Q: What does r²SCAN, against HSE06's band edges give for Si_V in SnV4O12 (C2)?
A: The ionization energy of the deepest defect level, measured from the nearer band edge is 1.71 eV, the acceptor ionization energy is 1.71 eV, the classical energy barrier to non-radiative capture at the defect is 0.84 eV and the acceptor-related photoluminescence band maximum ħω_max is 1.82 eV.